Computed values

formula; symmetry; system; functional; remark; result
C16H12O5S; P-1; -; r2SCAN+rVV10; -; volume 10 A^3/atom
RhCuCa3O6; C2/c, No. 15; Rh 3d XPS peak, reference: rhodium, in space group 225; r²SCAN; -; initial-state term of the binding energy shift ΔEB 0.69 eV
VTa2S6; Cm, No. 8; -; r2SCAN+rVV10; -; net magnetic moment μ 0.0 μ_B/atom
Al2SrS4; Cccm, No. 66; -; HSE; -; theoretical band-gap energy 5.0 eV
AlLaO3; R-3c, No. 167; K_{i} diffusion, rhombohedral, +1 charge state; HSE; -; migration barrier in all three dimensions 1.26 eV
Hf5C4O; C2/m; -; r²SCAN; -; "mean Bader atomic volume of hafnium 11.3 Å3; mean Bader atomic volume of carbon 13.9 Å3; mean Bader atomic volume of oxygen 11.8 Å3"
monoclinic HfO2; -; pair made of nitrogen at an interstitial site and a sulfur substitutional on oxygen; HSE; "S_O–N_i(+6) may not be converged; S_O–N_i can rearrange into a lower defect; a level of S_O–N_i may be missing"; total magnetic moment in charge state +6 1 Bohr magnetons
NiMgLa2O6; C2/m, No. 12; -; HSE; -; "electronic dielectric constant 5.33; real part of the refractive index 2.31; Δn 0.022; sub-bandgap reflectance 0.157; electronic polarisability 16.1 Å³ per formula unit"